Computed values

[r2SCAN+U] cesium sodium vanadium fluoride Cs2NaVF6 (#12): elastic stiffness constant C44 = 17.7 GPa, elastic stiffness constant C55 = 15.9 GPa, elastic stiffness constant C66 = 18.3 GPa, elastic stiffness constant C15 = 1.6 GPa, elastic stiffness constant C25 = -1.6 GPa, elastic stiffness constant C35 = -0.1 GPa
[r2SCAN+rVV10] barium silver hafnium selenide BaAg2HfSe4 (#23): elastic stiffness constant C44 = 9.8 GPa, elastic stiffness constant C55 = 6.2 GPa, elastic stiffness constant C66 = 17.4 GPa
[r2SCAN+rVV10] C6H10O (P212121): elastic stiffness constant C44 = 10.6 GPa, elastic stiffness constant C55 = 5.1 GPa, elastic stiffness constant C66 = 5.9 GPa
[r2SCAN+rVV10] Mo2TaTe4Se2 (#160): elastic stiffness constant C11 = 139 GPa, elastic stiffness constant C12 = 35.2 GPa, elastic stiffness constant C13 = 13.7 GPa, elastic stiffness constant C33 = 41.7 GPa, elastic stiffness constant C44 = 15.0 GPa, elastic stiffness constant C14 = 1.2 GPa
[DFT (r2SCAN)] niobium tungsten germanide Nb4WGe3 (#140): elastic stiffness constant C11 = 380 GPa, elastic stiffness constant C12 = 141 GPa, elastic stiffness constant C13 = 110 GPa, elastic stiffness constant C33 = 368 GPa, elastic stiffness constant C44 = 89.8 GPa, elastic stiffness constant C66 = 122 GPa
[DFT (r2SCAN)] Y3Ru2Zn4 intermetallic (#12): elastic stiffness constant C44 = 22.6 GPa, elastic stiffness constant C55 = 28.2 GPa, elastic stiffness constant C66 = 47.0 GPa, elastic stiffness constant C15 = -5.1 GPa, elastic stiffness constant C25 = -8.9 GPa, elastic stiffness constant C35 = -19.5 GPa
[DFT (r2SCAN)] CaPdAu intermetallic (#74): elastic stiffness constant C44 = 52.1 GPa, elastic stiffness constant C55 = 48.8 GPa, elastic stiffness constant C66 = 28.6 GPa
[r2SCAN+rVV10] TiF4 (P21/c): elastic stiffness constant C46 = -2.2 GPa
[DFT (r2SCAN)] AgSiP (R3m): elastic stiffness constant C11 = 133 GPa, elastic stiffness constant C12 = 25.7 GPa, elastic stiffness constant C13 = 28.8 GPa, elastic stiffness constant C33 = 266 GPa, elastic stiffness constant C44 = 10.3 GPa, elastic stiffness constant C14 = 1.8 GPa
[r2SCAN+rVV10] yttrium scandium indium telluride Y2ScIn3Te6 (#12): elastic stiffness constant C46 = 13.2 GPa
[DFT (r2SCAN)] K4Ni(N3)6·2H2O (#2): elastic stiffness constant C45 = -0.9 GPa, elastic stiffness constant C46 = 2.6 GPa, elastic stiffness constant C56 = 0.5 GPa
[DFT (r2SCAN)] WRh5Ga4 intermetallic (#123): elastic stiffness constant C11 = 394 GPa, elastic stiffness constant C12 = 121 GPa, elastic stiffness constant C13 = 196 GPa, elastic stiffness constant C33 = 276 GPa, elastic stiffness constant C44 = 113 GPa, elastic stiffness constant C66 = 86.7 GPa
[r2SCAN+U] strontium calcium chromium fluoride SrCaCrF7 (#62): elastic stiffness constant C44 = 26.7 GPa, elastic stiffness constant C55 = 25.3 GPa, elastic stiffness constant C66 = 10.9 GPa
[DFT (r2SCAN)] Ni2CuZn6 (P-3m1): elastic stiffness constant C11 = 236 GPa, elastic stiffness constant C12 = 105 GPa, elastic stiffness constant C13 = 73.3 GPa, elastic stiffness constant C33 = 226 GPa, elastic stiffness constant C44 = 28.8 GPa, elastic stiffness constant C14 = 44.2 GPa
[DFT (r2SCAN)] Ir2LaB2N (#139): elastic stiffness constant C11 = 345 GPa, elastic stiffness constant C12 = 191 GPa, elastic stiffness constant C13 = 182 GPa, elastic stiffness constant C33 = 361 GPa, elastic stiffness constant C44 = 94.3 GPa, elastic stiffness constant C66 = 167 GPa
[DFT (r2SCAN)] Cu4O(PO4)2 (P-1): elastic stiffness constant C45 = 0.9 GPa, elastic stiffness constant C46 = -1.3 GPa, elastic stiffness constant C56 = -5.0 GPa
[DFT (r2SCAN)] La4C5Cl2 (#12): elastic stiffness constant C46 = 12.9 GPa
[DFT (r2SCAN)] In14GaSn intermetallic (#123) (remark: elastically unstable): elastic stiffness constant C11 = 51.4 GPa, elastic stiffness constant C12 = 39.1 GPa, elastic stiffness constant C13 = 38.1 GPa, elastic stiffness constant C33 = 56.4 GPa, elastic stiffness constant C44 = 9.8 GPa, elastic stiffness constant C66 = -2.2 GPa
[DFT (r2SCAN)] MnFe intermetallic (#59): elastic stiffness constant C11 = 163 GPa, elastic stiffness constant C12 = 115 GPa, elastic stiffness constant C13 = 71.5 GPa, elastic stiffness constant C22 = 254 GPa, elastic stiffness constant C23 = 15.6 GPa, elastic stiffness constant C33 = 262 GPa
[r2SCAN+rVV10] Ag3C2O6 (#2): elastic stiffness constant C24 = 14.6 GPa, elastic stiffness constant C25 = 3.0 GPa, elastic stiffness constant C26 = 12.4 GPa, elastic stiffness constant C34 = 22.4 GPa, elastic stiffness constant C35 = 6.0 GPa, elastic stiffness constant C36 = 21.6 GPa
[DFT (r2SCAN)] B2 MgEr: elastic stiffness constant C11 = 59.9 GPa, elastic stiffness constant C12 = 39.2 GPa, elastic stiffness constant C44 = 47.1 GPa
[DFT (r2SCAN)] Ca2GeO4 (#14): elastic stiffness constant C44 = 44.4 GPa, elastic stiffness constant C55 = 30.8 GPa, elastic stiffness constant C66 = 44.2 GPa, elastic stiffness constant C15 = 7.2 GPa, elastic stiffness constant C25 = -1.6 GPa, elastic stiffness constant C35 = 20.5 GPa
[DFT (r2SCAN)] LaIrPt (Imma): elastic stiffness constant C11 = 269 GPa, elastic stiffness constant C12 = 62.2 GPa, elastic stiffness constant C13 = 176 GPa, elastic stiffness constant C22 = 148 GPa, elastic stiffness constant C23 = 65.1 GPa, elastic stiffness constant C33 = 250 GPa
[r2SCAN+U] Co3O5F (#10): elastic stiffness constant C11 = 341 GPa, elastic stiffness constant C12 = 144 GPa, elastic stiffness constant C13 = 176 GPa, elastic stiffness constant C22 = 447 GPa, elastic stiffness constant C23 = 91.3 GPa, elastic stiffness constant C33 = 256 GPa
[DFT (r2SCAN)] Pd8Si2P (#12): elastic stiffness constant C11 = 220 GPa, elastic stiffness constant C12 = 147 GPa, elastic stiffness constant C13 = 144 GPa, elastic stiffness constant C22 = 257 GPa, elastic stiffness constant C23 = 173 GPa, elastic stiffness constant C33 = 225 GPa
[r2SCAN+rVV10] Ba3GaBi intermetallic (#12): elastic stiffness constant C46 = -4.1 GPa
[r2SCAN+U and HSE06] MnPtSbO6 (Pc): elastic stiffness constant C44 = 104 GPa, elastic stiffness constant C55 = 103 GPa, elastic stiffness constant C66 = 147 GPa, elastic stiffness constant C15 = 3.0 GPa, elastic stiffness constant C25 = 2.3 GPa, elastic stiffness constant C35 = -3.7 GPa
[DFT (r2SCAN)] Ta2NiIr (I4/mmm): elastic stiffness constant C11 = 310 GPa, elastic stiffness constant C12 = 254 GPa, elastic stiffness constant C13 = 193 GPa, elastic stiffness constant C33 = 427 GPa, elastic stiffness constant C44 = 130 GPa, elastic stiffness constant C66 = 120 GPa
[DFT (r2SCAN)] Ti6PdAu intermetallic (#200): elastic stiffness constant C11 = 247 GPa, elastic stiffness constant C12 = 89.2 GPa, elastic stiffness constant C44 = 54.3 GPa
[DFT (r2SCAN)] Ba7PdAg4 intermetallic (#8): elastic stiffness constant C46 = 0.1 GPa
[DFT (r2SCAN)] Rb4P2S6·6H2O (P21/c): elastic stiffness constant C11 = 34.7 GPa, elastic stiffness constant C12 = 11.0 GPa, elastic stiffness constant C13 = 11.6 GPa, elastic stiffness constant C22 = 27.1 GPa, elastic stiffness constant C23 = 9.5 GPa, elastic stiffness constant C33 = 29.8 GPa
[r2SCAN+rVV10] Rb3Sr2NpSe6 (C2/m): elastic stiffness constant C11 = 59.0 GPa, elastic stiffness constant C12 = 19.2 GPa, elastic stiffness constant C13 = 20.3 GPa, elastic stiffness constant C22 = 58.3 GPa, elastic stiffness constant C23 = 20.0 GPa, elastic stiffness constant C33 = 53.7 GPa